First-principles data

PBE+U predicts that Sr5Mn2InO10 (I4/mmm) has a unit cell volume (36 atoms) of 516.2 Å³.

r2SCAN gives Cu2Al3 (P-3m1) a unit cell volume (Z = 1) of 72.61 Å³.

SevenNet-0 (machine-learned potential) gives Lu2In (P63/mmc) a unit cell volume (Z = 2) of 159.9 Å³ and a volume per atom of 26.65 Å³.

PBEsol predicts that BaSe2Te (P-421m) has a unit cell volume of 223.9 Å³ and a number of formula units Z of 2.